Computed values

We ran r2SCAN+rVV10 on K2TaBr6 (P21/c, monoclinic) and found that its unit cell volume (Z = 2) is 561.2 Å³.
We ran r²SCAN on GdMgGaO4 (Pnma, orthorhombic) and found that its volume of the unit cell is 302.1 Å³ and its number of formula units Z is 4.
When LiY2C (P-3m1) is calculated with r²SCAN, the volume of the unit cell is 184.9 Å³ and the number of atoms in the cell is 8.
When Pb2MgSn2S5 (R-3m) is calculated with r2SCAN+SOC, the volume of the conventional unit cell (hexagonal axes, 30 atoms) is 720.2 Å³ and the volume per atom is 24.01 Å³.
We ran PBEsol on Cd6SSe2Te3 (P3m1) and found that its unit-cell volume is 365.5 Å³ and its number of atoms in the cell is 12.
We ran PBEsol on TaTiRu2Co2 (Imm2, orthorhombic) and found that its unit-cell volume is 162.1 Å³ and its number of atoms in the cell is 12.
We ran PET-OMat-S (machine-learned potential) on NiAs-type MgS (P63/mmc) and found that its cell volume V (Z = 2) is 71.85 Å³ and its volume per atom is 17.96 Å³.
When La3Al4Si2 (C2/m, monoclinic) is calculated with r²SCAN, the volume of the conventional unit cell is 430.9 Å³, the number of formula units Z is 2 and the volume per atom is 23.94 Å³.
When beta-iron monoboride (Pnma, orthorhombic) is calculated with PBEsol, the unit cell volume is 62.47 Å³ and the number of atoms in the cell is 8.
We ran r²SCAN on B2 NiMn (Pm-3m) and found that its volume of the unit cell is 24.86 Å³ and its number of formula units Z is 1.
We ran r2SCAN+D4 on SbSBrCl6 (P-1, triclinic) and found that its unit cell volume (Z = 2) is 537.5 Å³.
When Pb4SSeTe2 (Pmm2, orthorhombic) is calculated with PBEsol, the cell volume (8 atoms) is 241.8 Å³.